| Compound | Symmetry | System | Functional | Result |
|---|---|---|---|---|
| MnSn<sub>2</sub> intermetallic | I4/mcm, no. 140 | - | r²SCAN | vibrational free energy (50 K) 21 meV/atom; vibrational free energy (100 K) 14 meV/atom; vibrational free energy (200 K) -12 meV/atom; vibrational free energy (298 K) -51 meV/atom; vibrational free energy (600 K) -212 meV/atom; vibrational free energy (1000 K) -486 meV/atom |
| Ag<sub>2</sub>BiO<sub>3</sub> (silver bismuth oxide) | Pnn2, no. 34 | CB electrons | HSE06 with spin–orbit coupling | Seebeck coefficient at 600 K (doping 1e+18 per cm³) -714 μV/K; Seebeck coefficient at 600 K (doping 1e+19 per cm³) -516 μV/K; Seebeck coefficient at 600 K (doping 1e+20 per cm³) -318 μV/K; Seebeck coefficient at 600 K (doping 1e+21 per cm³) -125 μV/K |
| Sr<sub>2</sub>MnN<sub>3</sub> (strontium manganese nitride) | Cmce, no. 64 | at 300 kelvin | r²SCAN | frequency below which heat is carried in 100 nm grains (50%) 71 cm-1; frequency below which heat is carried in 100 nm grains (90%) 340 cm-1 |
| In<sub>2</sub>AlSnSe<sub>6</sub> (indium aluminum tin selenide) | C2/c, no. 15 | - | r2SCAN+rVV10 | computed band gap 0.00 eV |